DFT results

compound; functional; remark; result
Ni(111) on SrHfO3(001) (orthorhombic perovskite structure); r²SCAN+rVV10; -; interfacial distance 1.74 Å
interface between Ir (001) and baddeleyite-structured ZrO2 (001); r²SCAN+rVV10; -; interfacial distance 1.54 Å
interface between Ru (0001) and MgGa2O4 (001); r²SCAN+rVV10; -; interfacial distance 2.21 Å
Ag(111) on ZnWO4(010) (wolframite structure); r²SCAN+rVV10; -; interfacial distance 2.46 Å
interface between Cr (110) and InTaO4 (010); r²SCAN+rVV10; -; interfacial distance 1.26 Å
interface between Re (0001) and LiF (001); r²SCAN+rVV10; -; interfacial distance 2.83 Å
interface between Cr (110) and YOF (0001); r²SCAN+rVV10; -; interfacial distance 1.84 Å
ML SnS supported on TaN (100); r²SCAN+rVV10; the sheet didn't stay whole; "interlayer distance 2.749 Å; contact work function 3.158 eV"
V(110) on MgTiO3(10−14) (ilmenite structure); r²SCAN+rVV10; -; interfacial distance 1.20 Å
Ru(0001) on Li2O(111) (antifluorite structure); r²SCAN+rVV10; -; interfacial distance 2.66 Å